Computed values

Formula; Space group; Case; Functional; Lattice thermal conductivity (a) [W/(m K)]; Lattice thermal conductivity (b) [W/(m K)]; Lattice thermal conductivity (c) [W/(m K)]
ZnGeF6; P-31c, trigonal; 300 K; r2SCAN; 4.3; 4.3; 5.9